Task: estimate the r2SCAN+U result for Ni3Pa2O8 (C2/m).
Answer: hole mass 7° off the ab-plane normal 6.1 m₀ and effective mass of holes at 7° to the a-axis 34 m₀

Q: What does r2SCAN+rVV10 give for RhSCl (P3m1)?
A: The ab-plane hole mass is 1.5 m₀ and the hole effective mass along the c axis is 3.0 m₀.